First-principles data

crystal; symmetry; functional; result
hexagonal close-packed nickel; -; rSCAN; cell volume V (2 atoms) 20.98 Å³
cubic SnAuAgLi; F4̄3m, cubic; DFT-r2SCAN; "volume of the unit cell 287.9 Å³; number of atoms in the cell 16"
monoclinic Zr₃HfCa₄S₁₂; Pm, monoclinic; MACE-MPA-0 (machine-learned potential); "unit cell volume 440.9 Å³; number of formula units Z 1"
Li2AgPb; F-43m; DFT-PBE; "cell volume V 309.3 Å³; number of atoms in the cell 16"